We ran r²SCAN on Pd₄Ba₃Ge₄ (Immm) and found that its mean Bader charge (Ba) is 1.28 e, its mean Bader charge (Pd) is -0.66 e and its mean Bader charge (Ge) is -0.30 e.
When Pt₂MgCa (Pmmm) is calculated with r²SCAN, the reflectance (450 nm) is 60 %, the reflectance (550 nm) is 67 %, the reflectance (633 nm) is 70 % and the reflectance (650 nm) is 71 %.